## RuIn3 (P42/mnm, tetragonal), at 300 kelvin
r²SCAN results
ω at 50% κ_ph accumulation: 39 1/cm
ω at 90% κ_ph accumulation: 131 1/cm

## CuAl6 (I4/mmm, tetragonal)
OFR2 results
DOS near E_F (about ±0.2 eV): 0.350 states/eV per atom

## Zn2AgB (R3m, rhombohedral)
GGA-PBEsol results
V/N: 13 Å^3/atom

## ZnCm2(SO4)2(TeO3)2 (P-1)
HSE results
calculated smallest valence-to-conduction band separation at the same k-point: 5.94 eV
calculated SOC-corrected band gap: 5.17 eV

## elpasolite Cs2LiLaCl6 (Fm-3m)
r2SCAN+rVV10 results
energy above hull (E_hull): 14 meV/atom
atomization energy per atom: 4.06 eV atom⁻¹
crystallographic density D_x: 3.47 g/cm^3
experimental value: Cs2LiLaCl6 (elpasolite, Fm-3m): density = 3.3 g/cm³ (single crystal, Ce-doped)

## BaPd6Au6 (Immm, orthorhombic)
r²SCAN results
V/N: 18 Å^3/atom

## VRu2Rh8Ir (Pmm2, orthorhombic)
r²SCAN results
median-to-maximum ratio of the plasma frequencies along the three principal axes: 0.71
fraction of incident solar radiation absorbed by a flat surface: 24 %
visible light transmittance of a film 10 nm thick: 8 %
−ε_1/ε_2 at 633 nm: 0.50
optical reflectivity at a wavelength of 633 nm: 74 %
633 nm reflectivity contrast between light polarizations: 4 points

## Ba3(VO)2(PO4)4 (P-1, triclinic), F_O, 2i site at (0.27, 0.69, 0.98)
r2SCAN with HSE06 band edges results
remark: further charges may be stable
(+/0) defect level above the top of the valence band: 2.22 eV
(+/0) defect level below the bottom of the conduction band: 1.00 eV

## Ti5InGa2 (I4/mcm, tetragonal)
r²SCAN results
electron occupation of the 4s subshell per gallium atom: 1.2
mean energy of the filled gallium 4s states measured from the Fermi level: -6.58 eV
electron occupation of the 4p subshell per gallium atom: 2.6
mean energy of the filled gallium 4p states measured from the Fermi level: -2.38 eV

## ScHf3C4 (P2/c, monoclinic)
r²SCAN results
electron occupation of the 3d subshell per scandium atom: 1.8
electron occupation of the 5d subshell per hafnium atom: 2.8
electron occupation of the 2p subshell per carbon atom: 3.3
mean energy of the filled carbon 2p states measured from the Fermi level: -2.11 eV

## Mn2GeO4 (Pnma)
r2SCAN+U results
calculated smallest valence-to-conduction band separation at the same k-point: 1.88 eV

## MoCu (P4/mmm, tetragonal), W_Mo, 1 out of 16
PET-OMat-S (machine-learned potential) results
ΔE_sub: 0.3 eV

## Mo3Ge contact on GaN(10-10)
r2SCAN with HSE06 band edges results
remark: this method failed its lab check
electron barrier height: 0.91 eV
hole barrier height: 2.24 eV

## PbAs2O6 (P-31m, trigonal), at 600 kelvin
r²SCAN results
κ-weighted median phonon group velocity for transport along the least conductive direction: 2.5 km/s
median lifetime of the phonons responsible for heat conduction along the hardest heat-flow direction: 7.6 ps

## La3AgAu2 (P4/mmm)
r²SCAN results
DOS(E_F): 0.76 per eV per atom

## BaCaAuSb (F-43m, cubic)
r2SCAN and r2SCAN+rVV10 results
highest linear electro-optical (Pockels) coefficient: 2.93 pm/V
maximum electro-optic figure of merit n³r: 247 pm/V
largest electro-optic n³r normalised to the permittivity along the field: 7.53 pm/V
RI: 4.388

## RbPdH3 (P63/mmc, hexagonal)
r²SCAN results
Pd quadrupolar coupling constant C_Q (absolute value): 143 MHz
highest Pd NQR frequency: 42.9 MHz
electric field gradient V_zz at H: -0.40 ×10²¹ V/m²
asymmetry parameter of the electric field gradient at H: 0.36
H quadrupolar coupling constant C_Q (absolute value): 0.028 MHz
highest H NQR frequency: 0.023 MHz

## TiTa2Al2 (P4/mbm, tetragonal)
r²SCAN results
Ta quadrupolar coupling constant C_Q (absolute value): 623 MHz
highest Ta NQR frequency: 132 MHz
electric field gradient V_zz at Al: 0.54 ×10²¹ V/m²
asymmetry parameter of the electric field gradient at Al: 0.15
Al quadrupolar coupling constant C_Q (absolute value): 1.93 MHz
highest Al NQR frequency: 0.576 MHz

## TaPt4S6Se4 (P3m1, trigonal)
OFR2 results
remark: doubtful: it includes the strain energy of another functional's geometry
formation energy per atom: -0.5 eV atom⁻¹

## (C2H6)(CH4)(HCl)2(PBrF2) (P-1), (110) surface
r2SCAN+rVV10 results
remark: perhaps lowered by a distortion
γ_surf: 0.1 J m-2

## alpha-BeH2
rVV10 results
formation energy per atom: -0.1 eV atom⁻¹
experimental value: BeH2 (phase not stated): formation enthalpy = -4.6 kcal/mol (298.15 K)

## YPt3Ga4 (P4/mmm, tetragonal), neutral V_Pt (8-fold site), 32-atom cell, μ_i = μ_i(pure element)
r²SCAN results
ΔE_f: 2.2 eV

## Ca3Ni2Ga9 (Immm), (011) surface, no spin
r²SCAN results
E_vac − E_F: 4.0 eV

## KSH (P21/m)
HSE results
calculated band-gap energy: 4.4 eV

## NaBiZnCl6 (P-31c, trigonal)
r2SCAN+rVV10 results
avg. Bader charge (Na): 0.89 e
avg. Bader charge (Bi): 1.77 e
avg. Bader charge (Zn): 1.24 e
avg. Bader charge (Cl): -0.65 e

## Y2ZnAl (Imm2, orthorhombic)
GGA-PBEsol results
bulk modulus K: 62 GPa

## SrRh4P3 (P4/mmm, tetragonal)
GGA-PBEsol results
formation energy per atom: -0.9 eV atom⁻¹

## I41/amd NbBO4(110)/P42/mnm TiO2(101) heterojunction
r2SCAN+rVV10 with HSE06 band edges results
E_v(film) - E_v(substrate): -0.345 eV
E_c(film) - E_c(substrate): 0.583 eV

## ScHf4N5 (I4/m, tetragonal)
r²SCAN results
C11: 550 GPa
C12: 146 GPa
C13: 116 GPa
C33: 575 GPa
C44: 150 GPa
C66: 179 GPa

## monoclinic Bi2Te2O5(TeO3)2, Te_i
r2SCAN with HSE06 band edges results
(−/2−) defect level above the top of the valence band: 2.61 eV
(−/2−) defect level below the bottom of the conduction band: 1.46 eV

## Sc6SbAs2Te3 (C2/m, monoclinic)
r²SCAN results
electron occupation of the 5p subshell per tellurium atom: 4.7
mean energy of the filled tellurium 5p states measured from the Fermi level: -4.02 eV

## ordered Rb0.5K0.5NaTe (P4mm, tetragonal)
r2SCAN+rVV10 results
DOS effective mass m_d* of the conduction band: 0.25 m0
N_C (300 K): 3.1e+18 cm⁻³
energy separation between the two lowest conduction bands: 1.06 eV
hole effective mass m_p*: 1.6 m0
valence-band density-of-states effective mass: 5.2 m0
effective valence band density of states (300 K): 3e+20 cm⁻³